Computed values

With r2SCAN meta-GGA, we obtain for Cu2FeGeS4 [I-4] a unit-cell volume of 295.2 Å³ and a number of formula units Z of 2.

Calculations on Sr$_{2}$Au$_{3}$Sb [Fmmm] with r2SCAN meta-GGA yield a unit-cell volume (48 atoms) of 1291 Å³.

Calculations on CaHf2MgN4 [P2/c, #13] with r2SCAN meta-GGA yield a unit-cell volume of 192.3 Å³ and a number of formula units Z of 2.

Calculations on Fe$_{3}$InSn$_{2}$ [P6/mmm] with r2SCAN meta-GGA (remark: not the ground state; doubtful) yield a unit-cell volume of 108.8 Å³, a number of atoms in the cell of 6 and a volume per atom of 18.14 Å³.

With r2SCAN meta-GGA, we obtain for Au$_{3}$VTe$_{4}$ [P-43m] a unit-cell volume of 243.7 Å³ and a number of formula units Z of 1.

With r2SCAN meta-GGA, we obtain for Bi$_{2}$AlS$_{4}$I [C2/m] a unit-cell volume (Z = 2) of 423.2 Å³.

With PET-OMat-S (machine-learned potential), we obtain for VNbO$_{4}$ [Cmmm] a unit-cell volume (Z = 2) of 139.5 Å³ and a volume per atom of 11.62 Å³.

Calculations on Zr$_{2}$Br$_{3}$Cl$_{3}$ [P-62m] with PBE+D3(BJ) yield a unit-cell volume of 228.1 Å³, a number of atoms in the cell of 8 and a volume per atom of 28.52 Å³.

With SevenNet-l3i5 (machine-learned potential), we obtain for Ga$_{3}$AlIn$_{2}$N$_{6}$ [P31m] a unit-cell volume (12 atoms) of 154.2 Å³ and a volume per atom of 12.85 Å³.

With r2SCAN meta-GGA, we obtain for Rb$_{2}$FeO$_{2}$ [I4/mmm] a unit-cell volume (10 atoms) of 226.6 Å³.

Calculations on Ba12Zn12PdZrS28 [I4/m] with HSEsol yield a unit-cell volume (Z = 2) of 2541 Å³.

Calculations on YAm$_{3}$Ti$_{4}$O$_{12}$ [P1] with r2SCAN+U yield a unit-cell volume (Z = 1) of 237.8 Å³.

With PET-OMat-S (machine-learned potential), we obtain for Hf2Zr2C3N [R-3m] a unit-cell volume (hexagonal axes, Z = 3) of 301.9 Å³.

Calculations on Bi2S3 [R-3c] with GGA-PBEsol yield a unit-cell volume (hexagonal axes, 30 atoms) of 815.4 Å³ and a volume per atom of 27.18 Å³.

With r2SCAN+rVV10, we obtain for Ac5SbSe4 [I4/mmm] a unit-cell volume of 654.4 Å³, a number of atoms in the cell of 20 and a volume per atom of 32.72 Å³.

With r2SCAN meta-GGA, we obtain for Ti$_{2}$ZnSi$_{4}$ [Cmcm] a unit-cell volume (Z = 4) of 394.2 Å³.